DFT results

Formula; Symmetry; System; Method; Remark; Result
Al2WO6; P-31m; holes; r2SCAN+SOC; -; "Seebeck coefficient at 300 K (doping 1e+18 per cm³) 534 μV/K; Seebeck coefficient at 300 K (doping 1e+19 per cm³) 338 μV/K; Seebeck coefficient at 300 K (doping 1e+20 per cm³) 161 μV/K; Seebeck coefficient at 300 K (doping 1e+21 per cm³) 79 μV/K"
Fe2Ga; P-62m, hexagonal; -; r2SCAN+SOC; -; spin magnetisation 1.62 T
film of BaAgSb(0001) on Ge2Sb2Te5(0001); -; -; r2SCAN+rVV10; -; "work of separation 0.49 J/m²; shortest distance across 3.31 Å; interface dipole -2.55 eV"
Ag6Au2Bi; Immm, orthorhombic; at a pressure of 1.5 GPa; r2SCAN+SOC; doubtful: the k-mesh, or the interpolation on it, may be too coarse; density of states within about 0.2 eV of the Fermi level 0.247 states/eV per atom
BiEuNO5; Cm, monoclinic; -; r²SCAN; -; formation energy -1.51 eV per atom
AlMg2O6Ta; Fm-3m, cubic; -; PBEsol; -; mean electron effective mass 0.31 electron masses
Ca5Ga(110) surface; P4/mmm, tetragonal; 10.6 Å thick film; r²SCAN; -; work function 2.84 eV
MgxZn1−xSiN2 (x = 0.125); Pna21, orthorhombic; randomly mixed alloy; HSE06; -; "computed band gap with spin-orbit coupling 4.91 eV; computed least direct gap 5.33 eV; computed gap bowing 0.28 eV"
CrCs2H5; P4/mmm, tetragonal; -; r2SCAN+SOC; -; orbital moments (spins along a, Cr) -0.024 μB
Bi3MgZn2O8; P-1; -; r²SCAN; -; "contrast of the reflectance between polarisations at 633 nm 6 points; redness a* less yellowness b* -6.0"
InMn2Th2(010) surface; Cmmm, orthorhombic; -; r²SCAN; -; work function 4.19 eV
ordered Sr0.5Ca0.5As; P-62m, hexagonal; -; HSE06+SOC; -; "undoped carriers of each sign (300 K) 3.3e+14 per cm³; undoped carriers of each sign (600 K) 2.6e+17 per cm³; undoped carriers of each sign (900 K) 3.2e+18 per cm³"